r2SCAN+rVV10 gives BaAg2GeTeS3 in P1 a hydrostatic bulk modulus of 31.9 GPa.
r2SCAN gives Ca3La2N4 in C2/m a hydrostatic bulk modulus of 47.8 GPa.
r2SCAN gives Ti2Ni in Fd-3m a hydrostatic bulk modulus of 147 GPa.
r2SCAN predicts that Y5Pt2In in I4/mcm has a hydrostatic bulk modulus of 65.0 GPa.
In the lab, SiP2 (phase not stated) shows a bulk modulus of 128.4 GPa (298 K). r2SCAN+rVV10 predicts that orthorhombic SiP2 in Pbam has a hydrostatic bulk modulus of 18.4 GPa.
r2SCAN predicts that Sc3C2Sb in P6_3/mmc has a hydrostatic bulk modulus of 96.1 GPa.
r2SCAN+U gives VWO4 in Cmmm a hydrostatic bulk modulus of 238 GPa.
r2SCAN+rVV10 gives AgHP2O6 in C2/c a hydrostatic bulk modulus of 33.3 GPa.
r2SCAN predicts that Ag2S2O7 in P-1 has a hydrostatic bulk modulus of 37.8 GPa.